Calculated properties

WTiGe2Si2 [P4mm] / DFT-PBEsol (remark: without LO-TO splitting) / maximum zone-center phonon frequency (no LO-TO splitting): 335 cm^-1